Within DFT-PBE, BaCa₃Cu (Cmcm, orthorhombic) is found to have a unit cell volume of 778.2 Å³ and a number of formula units Z of 4.
Within vdW-DF-cx, CuMnO2 (C2/m) is found to have a unit cell volume of 90.08 Å³ and a number of formula units Z of 2.
NiSn₂ (I4/mcm, tetragonal) was studied in PET-OMat-S (machine-learned potential), where its unit cell volume (Z = 4) equals 232.4 Å³ and its volume per atom equals 19.36 Å³.
Hf₂Ti₂CN₃ (Cm, monoclinic) was studied in DFT-r2SCAN, where its cell volume (16 atoms) equals 172.4 Å³.
Within DFT-PBE, cubic rubidium lead iodide is found to have a unit-cell volume of 260.3 Å³, a number of atoms in the cell of 5 and a volume per atom of 52.06 Å³.
Ir2In2B (C2/m) was studied in HSE12s+SOC, where its unit cell volume (10 atoms) equals 156.8 Å³.
Au₆Ag₂In (C2/m, monoclinic) was studied in SevenNet-l3i5 (machine-learned potential), where its unit cell volume (Z = 2) equals 332.8 Å³.
Within r2SCAN+rVV10, aluminum selenide (Cc, monoclinic) is found to have a unit cell volume (Z = 4) of 495.4 Å³.